Calculations on LaMnGa3 in P4/nmm with r2SCAN yield a total magnetic moment of 0.00 μB per formula unit.
Calculations on CaTi3O7 in Pnma with r2SCAN yield a net magnetic moment of 0.00 μB per formula unit.
With r2SCAN+rVV10, we obtain for SrCoMoN3 in P21 a magnetic moment of 0.00 μB/formula unit.
Calculations on Ti5Co4Al in P4/mmm with r2SCAN (remark: doubtful: it relaxed to a cell whose proportions differ from the given one's by over 8%) yield a net magnetic moment of 4.66 μB/formula unit.
With r2SCAN+rVV10, we obtain for Ba2LaMnTe5 in Cmc2_1 a net moment per formula unit of 0.00 μB.
Calculations on Ti3Hg3O in Fd-3m with r2SCAN+rVV10 yield a magnetic moment per formula unit of 0.00 μB.
With r2SCAN, we obtain for Ag9Au17Te in Imm2 a magnetic moment of 0.00 μB per formula unit.
With PBEsol, we obtain for U3Fe2PtGa3 in P-6 (remark: doubtful; another spin order may be lower) a magnetic moment of 2.79 μB/formula unit.
With HSE06, we obtain for K2Pd(CN)4 in C2/m a magnetic moment of 0.00 μB per formula unit.
Calculations on InBS3 in Cc with r2SCAN yield a total magnetic moment of 0.00 μB per formula unit.
With r2SCAN+rVV10, we obtain for ZnBeS2 in Pna2_1 a magnetic moment per formula unit of 0.00 μB.
Calculations on MnSe2O5 in C2/c with r2SCAN+U yield a net magnetic moment of 0.00 μB per formula unit.